Computed values

crystal & space group & theory & calculated energy by which the lowest direct gap exceeds the band gap with the DD-RSH-CAM functional [eV] \\
\hline
Bi$_{2}$Se$_{2}$S & #62 & DD-RSH-CAM with spin-orbit coupling & 0.04 \\
Ga$_{3}$AsS$_{3}$ & #186 & DD-RSH-CAM with spin-orbit coupling & 0.30 \\